Simulation summary

monoclinic BiGaB2O6 (No. 5) by r2SCAN+rVV10 → total spin moment 0.00 μB/formula unit
monoclinic Au9CoAg2 (No. 12) by PBEsol+SOC (remark: another spin order may be lower) → net moment 1.76 μB/formula unit
tetragonal NiPtCo6Fe6 (No. 99) by PBE (remark: another spin order may be lower) → magnetic moment 28.07 μB per formula unit
orthorhombic HfCdMgS4 (No. 74) by r2SCAN+rVV10 → total magnetic moment 0.00 μB/formula unit
tetragonal Sc2Sr3O6 (No. 139) by r²SCAN → total spin moment 0.00 μB/formula unit
tetragonal MnZr5 (No. 123) by r²SCAN → magnetic moment 3.34 μB/formula unit
Na3MnNp3S8 (R-3m) by r²SCAN → total magnetic moment 15.0 μB/formula unit
tetragonal NiPtCo2Fe6 (No. 99) by WC (remark: another spin order may be lower) → net moment per formula unit 20.25 μB
orthorhombic MnTlBr3 (No. 63) by r2SCAN+U+rVV10 → total spin moment 0.00 μB per formula unit
orthorhombic perovskite CrLaO3 by r²SCAN → net magnetic moment 0.00 μB/formula unit
CsLa2I5 (P4/mbm) by HSE06+D3 → total spin moment 0.00 μB per formula unit
orthorhombic SnPH2I (No. 71) by optB86b-vdW → magnetic moment 0.00 μB/formula unit
tetragonal Pt2PdCoN (No. 123) by HSE12s (remark: doubtful: it relaxed to a cell whose proportions differ from the given one's by over 8%; another spin order may be lower) → total spin moment 3.13 μB/formula unit
monoclinic Fe2MoMnAs4 (No. 6) by HISS (remark: another spin order may be lower) → magnetic moment 8.76 μB per formula unit
rutile VO2 by PBEsol → net moment 1.0 μB per formula unit
trigonal NiAu2ScO4 (No. 164) by WC (remark: not the ground state) → net magnetic moment per formula unit 0.99 μB
orthorhombic Ti3CN2 (No. 71) by r²SCAN → total magnetic moment 0.00 μB per formula unit
trigonal NiCo2PdGe2 (No. 156) by PBEsol+SOC → total spin moment per formula unit 0.34 μB
RbNaSe2 (P63/mmc) by r2SCAN+rVV10 → total magnetic moment per formula unit 0.00 μB
Y2Ni3Rh (R-3m) by r²SCAN → magnetic moment per formula unit 0.00 μB
orthorhombic PtLiSbS2 (No. 29) by r2SCAN+rVV10 → net magnetic moment 0.00 μB per formula unit
orthorhombic Mo3Ge2N2 (No. 57) by r²SCAN → total spin moment 0.24 μB/formula unit
tetragonal AlCoBi2O6 (No. 123) by PBE (remark: doubtful) → total spin moment 0.12 μB per formula unit
Ca2LaAgFe4O12 (R32) by r²SCAN (remark: the magnetic order is undecided) → magnetic moment 15.77 μB/formula unit